Simulation summary

ZrSn₃O₈ (No. 3) by PBE → cell volume V (12 atoms) 151.9 Å³, volume per atom 12.66 Å³
NbTi₃O₈ (No. 12) by GFN1-xTB (tight binding) → unit cell volume 226.7 Å³, number of atoms in the cell 24